Simulation summary

Calculations on La₂Sb [I4/mmm] with PBE yield a cell volume V of 403.7 Å³ and a number of atoms in the cell of 12.
Calculations on cubic antiperovskite Ca3GeO [Pm-3m] with MACE-MPA-0 (machine-learned potential) yield a cell volume V of 109.3 Å³ and a number of formula units Z of 1.
With HSE06, we obtain for Cd₃AlGa₂Sb₃Te₃ [Cm] a cell volume V (24 atoms) of 766.6 Å³.
Calculations on TaNbP₂O₁₀ [P4mm] with PBE yield a cell volume V (14 atoms) of 174.2 Å³ and a volume per atom of 12.45 Å³.
Calculations on Ca₆VO₈ [Fm3̄m] with HSE06 yield a cell volume V (Z = 4) of 828.6 Å³ and a volume per atom of 13.81 Å³.
With r²SCAN+rVV10, we obtain for Au₂ReCl₆ [I4/m] a cell volume V (18 atoms) of 463.1 Å³.
Calculations on TiSiGe [Fdd2] with PBEsol yield a cell volume V (24 atoms) of 351.3 Å³ and a volume per atom of 14.64 Å³.
With PBEsol, we obtain for In₂PAs [Pmm2] a cell volume V of 107.1 Å³, a number of formula units Z of 1 and a volume per atom of 26.77 Å³.
With MACE-MPA-0 (machine-learned potential), we obtain for Zr₂TiN₃ [Immm] a cell volume V of 137.5 Å³ and a number of formula units Z of 2.
With PET-OMAD-S (machine-learned potential), we obtain for Ta4Pt5Pd [P4/mmm] a cell volume V (Z = 1) of 156.7 Å³.
Calculations on iron(III) selenide (Fe₂Se₃) [R3̄c] with r²SCAN yield a cell volume V (hexagonal axes, Z = 6) of 597.3 Å³ and a volume per atom of 19.91 Å³.
Calculations on Hf3Zr5S4 [Cm] with r²SCAN yield a cell volume V of 478.3 Å³, a number of atoms in the cell of 24 and a volume per atom of 19.93 Å³.